First-principles data

Hf2Se3Te (space group Pm) was studied in HSE06+D3, where its unit cell volume equals 161.9 Å³ and its number of formula units Z equals 1.

potassium niobate (KNbO3) (space group P4mm, tetragonal) was studied in SevenNet-l3i5 (machine-learned potential), where its unit cell volume (Z = 1) equals 68.30 Å³.

Mg2Ir2Zn (space group P4/mbm) was studied in DFT-r2SCAN, where its unit cell volume equals 165.4 Å³ and its number of formula units Z equals 2.

Within DFT-r2SCAN, Y3PtAl3Ge2 (yttrium platinum aluminum germanide) (space group P-62m, hexagonal) is found to have a unit cell volume of 177.9 Å³ and a number of atoms in the cell of 9.

Within DFT-PBEsol, Sc4PdPt3Sb4 (scandium palladium platinum antimonide) (space group P-43m, cubic) is found to have a volume of the unit cell of 250.9 Å³ and a number of formula units Z of 1.

ordered Ga0.5Al0.5As (space group P3m1, trigonal) was studied in PET-OMAD-S (machine-learned potential), where its conventional cell volume (4 atoms) equals 91.32 Å³.

Within SCAN+rVV10, RuPdGa2 (space group Fm-3m) is found to have a unit cell volume (Z = 4) of 217.5 Å³.

Within DFT-PBE, face-centered cubic cesium is found to have a unit cell volume of 471.7 Å³, a number of atoms in the cell of 4 and a volume per atom of 117.9 Å³.

InSbPAs (space group Pmm2) was studied in DFT-PBE (remark: doubtful: it relaxed to a cell whose proportions differ from the given one's by over 8%), where its volume of the unit cell (Z = 1) equals 101.0 Å³.

Within SevenNet-0+D3(BJ) (machine-learned potential), La2TeSeCl2 (space group Pmm2) is found to have a volume of the conventional unit cell (Z = 1) of 197.5 Å³.

Within r²SCAN+rVV10, CuScTi2S6 (copper scandium titanium sulfide) (space group P-31m, trigonal) is found to have a unit cell volume of 179.7 Å³, a number of formula units Z of 1 and a volume per atom of 17.97 Å³.

hafnium diselenide (HfSe2) (space group R-3m, rhombohedral) was studied in PET-OMat-S+D3(BJ) (machine-learned potential), where its volume of the conventional unit cell (hexagonal axes, 9 atoms) equals 224.5 Å³.